DFT results

According to DFT (r2SCAN), SrAu4Zn2Al (space group R-3m) has a states at the Fermi level of 0.35 per eV per atom. According to DFT (r2SCAN), the (010) surface of Ge4Se3S (space group Pmn21) (ending in Ge2Se2 over Ge2SeS, from the bulk band edges) has a surface electron affinity of 3.52 eV. At the hybrid DFT (HSE06) level, CoNiSn2 (space group P-3m1) shows a formation energy of 0.02 eV/atom. At the hybrid DFT (HSE06) level, a neutral v(C) center (next to 1 Si and 3 Ti) in TiSi2NbC4 (space group P3m1) (32-atom cell, chemical potentials of the pure elements) (remark: doubtful: it includes the strain energy of another functional's geometry) shows a formation energy of 1.08 eV. At the r2SCAN+rVV10 level, melt-quenched amorphous In0.56Zn0.44O1.28 (remark: a learned potential made the glass; this method failed its lab check; its conductivities tend to be low) shows a Allen-Feldman thermal conductivity (600 K) of 0.872 W/(m K). According to DFT (r2SCAN), La2MnCuAs2O2 (space group P-4m2) has a mean on site force constant (La) of 166 N/m, a mean on site force constant (Mn) of 118 N/m, a mean on site force constant (Cu) of 61 N/m, a mean on site force constant (As) of 107 N/m and a mean on site force constant (O) of 130 N/m. According to DFT (r2SCAN), Ba2AgIn3Ga4 (space group P-4m2) has a states at the Fermi level per eV per atom of its element (Ba 5d) of 0.36, a states at the Fermi level per eV per atom of its element (Ag 4d) of 0.067, a states at the Fermi level per eV per atom of its element (In 5s) of 0.018, a states at the Fermi level per eV per atom of its element (In 5p) of 0.21, a states at the Fermi level per eV per atom of its element (Ga 4s) of 0.054 and a states at the Fermi level per eV per atom of its element (Ga 4p) of 0.36. At the hybrid DFT (HSE06) level, K2WBr4F2 (space group C2/m) shows a calculated band gap of 1.71 eV. At the r2SCAN+rVV10 level, La6Se5S (space group C2/m) shows a width of hyperbolic range of 0.00 eV and a mean interband ε2 from 800 to 2500 nm of 8.4. According to DFT (r2SCAN), half-Heusler DyPtSb has a mean phonon frequency (Dy) of 124 cm-1, a mean phonon frequency (Pt) of 93 cm-1 and a mean phonon frequency (Sb) of 134 cm-1. According to optB88-vdW, ScV2B6 (space group P6/mmm) (P6/mmm order with 42% unlike pairs) (remark: doubtful: it includes the strain energy of another functional's geometry) has a formation energy of -0.80 eV/atom. At the hybrid DFT (HSE06) level, Ca2Ni3RuP4 (space group P-4m2) shows a calculated band gap of 0.00 eV. At the r2SCAN+rVV10 level, melt-quenched amorphous ZnO-SiO2-WO3 (20 mol% SiO2 and 20 mol% WO3, balance ZnO) (remark: a learned potential made the glass) shows a harmonic heat capacity (100 K) of 0.206 J/(g K), a harmonic heat capacity (150 K) of 0.291 J/(g K), a harmonic heat capacity (200 K) of 0.354 J/(g K), a harmonic heat capacity (250 K) of 0.403 J/(g K), a harmonic heat capacity (300 K) of 0.440 J/(g K) and a harmonic heat capacity (400 K) of 0.493 J/(g K). At the DFT (PBEsol) level, TlSe-type KInS2 shows a hole mass (harmonic mean over directions) of 0.976 m_e, a shear modulus (Hill average) of 15.49 GPa, a Young's modulus (Hill average) of 38.89 GPa, an elastic constant C11 of 48.23 GPa and an elastic constant C12 of 10.82 GPa. At the SG4 level, Pb2GeBr6 (space group P-31m) (remark: doubtful: it includes the strain energy of another functional's geometry) shows a formation energy of -0.83 eV/atom. According to DFT (r2SCAN), Zn2PdO4 (space group P4_122) (absolute temperature 300 K) has a lattice thermal conductivity (a) of 18 W/(m K), a lattice thermal conductivity (b) of 18 W/(m K) and a lattice thermal conductivity (c) of 20 W/(m K).